Mg2SeTe (R-3m) by TASK -> electron effective mass 0.30 m0
GdCuSTe (R-3m), uniaxial strain ε = -1% along [0001] by GGA-PBEsol (remark: doubtful) -> electron effective mass 8.01 m0
C6H7K2NO9S (P-1) by r2SCAN+rVV10 -> electron effective mass 15.00 m0
GaAl4N5 (I4/m), -4.5% uniaxial strain along [100] by mTASK -> electron effective mass 0.47 m0